Task: estimate the DFT-r2SCAN result for a (110)-oriented Na₂HgGeSe₄ surface (I-4, no. 82).
Answer: E_surf 0.30 J m⁻²

Q: What does r2SCAN+D3(BJ) give for the (101) surface plane of lanthanum tin oxide (La₆Sn₃O₂) (I4/mmm, no. 139) (14.3 Å thick film)?
A: The E_surf is 0.97 J m⁻².

Task: estimate the DFT-r2SCAN result for the (210) surface plane of Y-Ni-Zn compound Y₄Ni₃Zn (Pm, no. 6) (non-spin-polarized).
Answer: E_surf 1.19 J m⁻²

Task: estimate the HSEsol result for the (110) surface plane of Co-Pt-Ni compound CoPt₂Ni (Pmm2, no. 25) (6.5 Å thick film) (remark: doubtful: it includes the strain energy of another functional's geometry).
Answer: E_surf 1.74 J m⁻²

Task: estimate the DFT-r2SCAN result for the (011) surface plane of lanthanum cobalt rhodium boride (La₂Co₂Rh₃B₄) (Fmmm, no. 69).
Answer: E_surf 1.87 J m⁻²

Task: estimate the HSE12 result for the (100) surface plane of Ca-Zn-Ga compound CaZnGa₃ (I-4m2, no. 119) (6.2 Å thick film) (remark: doubtful: it includes the strain energy of another functional's geometry).
Answer: E_surf 0.98 J m⁻²

Task: estimate the r2SCAN+rVV10 result for the (0001) surface plane of hafnium iron silicide (Hf₂Fe₃Si) (P6₃/mmc, no. 194).
Answer: E_surf 2.91 J m⁻²

Q: What does DFT-r2SCAN give for the (102) surface plane of Mn-Pd compound MnPd₂ (P4/mmm, no. 123)?
A: The E_surf is 1.73 J m⁻².

Task: estimate the DFT-r2SCAN result for the (100) surface of FeRh2Co (I-4m2) (7.3 Å film) (remark: doubtful: it includes the strain energy of another functional's geometry).
Answer: E_surf 2.26 J m⁻²

Task: estimate the DFT-r2SCAN result for a (11-20)-oriented BaCa₂MgSi₂O₈ surface (P-3, no. 147).
Answer: E_surf 1.13 J m⁻²

Q: What does DFT-r2SCAN give for a (01-12)-oriented LiHF₂ surface (R-3m, no. 166) (F termination above LiH)?
A: The E_surf is 0.25 J m⁻².

Q: What does DFT-r2SCAN give for the (114) surface of HgBeSe2 (I-42d)?
A: The E_surf is 0.44 J m⁻².

Task: estimate the DFT-r2SCAN result for the (210) surface plane of barium strontium uranium oxide (Ba₂SrUO₆) (Fm-3m, no. 225).
Answer: E_surf 0.76 J m⁻²

Q: What does DFT-r2SCAN give for the (1-11) surface plane of bismuth indium aluminum nitride (BiIn₂₄Al₇N₃₂) (P1, no. 1)?
A: The E_surf is 1.44 J m⁻².

Q: What does DFT-r2SCAN give for the (10-11) surface of BiInO2 (P63/mmc) (ending in half a plane of In over O)?
A: The E_surf is 0.76 J m⁻².

Q: What does DFT-PBEsol give for the (010) surface plane of yttrium chromium boride (YCrB₄) (Pbam, no. 55)?
A: The E_surf is 3.18 J m⁻².

Task: estimate the DFT-HSE06 result for the (110) surface plane of Zr-Ag compound Zr₂Ag₃ (I4/mmm, no. 139) (4.7 Å thick film) (remark: doubtful: it includes the strain energy of another functional's geometry).
Answer: E_surf 1.40 J m⁻²

Task: estimate the DFT-r2SCAN result for the (100) surface plane of barium bismuth iridium oxide (Ba₂BiIrO₆) (P-1, no. 2) (a half-occupied layer of Bi termination above O).
Answer: E_surf 0.57 J m⁻²

Task: estimate the DFT-r2SCAN result for a (01-18)-oriented CaAl₂O(BO₃)₂ surface (R-3c, no. 167) (O termination above Al, O and O).
Answer: E_surf 0.87 J m⁻²

Q: What does DFT-r2SCAN give for the (0001) surface plane of lithium yttrium telluride (LiYTe₂) (P-3m1, no. 164)?
A: The E_surf is 0.33 J m⁻².

Q: What does WC give for a (010)-oriented ordered In₀.₅Ga₀.₅S surface (C2/c, no. 15) (11.9 Å thick film)?
A: The E_surf is 0.22 J m⁻².

Task: estimate the DFT-r2SCAN result for a (100)-oriented CaCuP₂O₇ surface (P2₁/c, no. 14) (Ca termination above O).
Answer: E_surf 0.61 J m⁻²

Q: What does DFT-r2SCAN give for a (100)-oriented spinel ZnGa₂O₄ surface (Fd-3m, no. 227) (remark: may be polar)?
A: The E_surf is 1.89 J m⁻².

Task: estimate the r2SCAN+rVV10 result for the (100) surface plane of thallium silver cadmium telluride (TlAgCdTe₃) (Cm, no. 8).
Answer: E_surf 0.41 J m⁻²